When N vacancy in orthorhombic ZnSiN2 (space group Pna21) (site 4a at 0.11 0.15 0.41) is calculated with DD-RSH-CAM (remark: further charges may be stable), the double acceptor level (-1/-2) above E_v is 5.24 eV and the double acceptor level (-1/-2) below E_c is 0.25 eV.

When rhombohedral NbCsF₆ (space group R3̄, #148) is calculated with r²SCAN, the C11 is 31.5 GPa, the C12 is 8.7 GPa, the C13 is 4.2 GPa, the C33 is 31.3 GPa, the C44 is 3.0 GPa and the C14 is -0.6 GPa.

We ran r²SCAN on tetragonal Ag₃ScY₂ (space group P4/mmm, #123) and found that its C11 is 107 GPa, its C12 is 61.5 GPa, its C13 is 61.5 GPa, its C33 is 113 GPa, its C44 is 35.7 GPa and its C66 is 37.3 GPa.

We ran r2SCAN with spin–orbit coupling on monoclinic C₂H₁₀Br₂N₄OS₂ (space group P2/c, #13) and found that its valence-band spin splitting Δ_v is 0.00 meV, its linear spin-splitting coefficient for holes is 0.00 eV Å, its conduction band spin-splitting energy is 0.00 meV and its conduction-band spin-splitting constant α is 0.00 eV Å.

When iridium-193 Mössbauer spectra of rhombohedral PtIrCo₂ (space group R3̄m, #166) is calculated with r²SCAN, the Ir isomer shift relative to Ir metal is 0.61 mm/s.

We ran r²SCAN on rhombohedral ZrPdF₆ (space group R3̄, #148) and found that its B_0 is 12 GPa.

We ran r²SCAN on cubic Pd₅NiSe₈ (space group F4̄3m, #216) and found that its Drude plasma energy ħΩ_p is 2.96 eV, its r.m.s. Fermi speed is 3.57 ×10⁵ m/s and its product of electrical resistivity ρ and carrier mean free path λ is 20.9 ×10⁻¹⁶ Ω m².

We ran r2SCAN+rVV10 on antimony-121 Mössbauer spectra of rhombohedral AuK₂Cs₃Sb₂ (space group R3̄m, #166) and found that its Sb Mössbauer isomer shift with respect to InSb is 1.07 mm/s, its quadrupole coupling eQV_zz at the Sb site is -5.94 mm/s, its V_zz(Sb) is 13.6 ×10²¹ V/m² and its Sb quadrupolar asymmetry parameter η_Q is 0.00.